DFT results

Within PET-OMAD-S (machine-learned potential), tetragonal Hf4MnRh3 in No. 123 is found to have a volume of the unit cell (Z = 1) of 131.5 Å³.
Within MS2, monoclinic Cr3Se4 in C2/m is found to have a cell volume V of 274.6 Å³ and a number of formula units Z of 2.
trigonal Sr2BO3Br in No. 150 was studied in AM05, where its unit-cell volume (7 atoms) equals 158.1 Å³.
trigonal PtRh in No. 164 was studied in PET-MAD-S 1.6 (machine-learned potential), where its unit cell volume equals 58.83 Å³ and its number of formula units Z equals 2.
NbNi2Ag in P4/mmm was studied in r²SCAN+rVV10, where its unit cell volume (Z = 1) equals 55.24 Å³.
hexagonal GdRh6Sb4 in No. 187 was studied in r2SCAN meta-GGA, where its conventional cell volume equals 199.3 Å³ and its number of formula units Z equals 1.
Within DFT (PBEsol), ZrTi3O8 in P-4m2 is found to have a unit cell volume of 144.3 Å³, a number of formula units Z of 1 and a volume per atom of 12.03 Å³.
Within DFT (PBEsol), Mo in Im-3m is found to have a unit cell volume of 30.64 Å³ and a number of atoms in the cell of 2.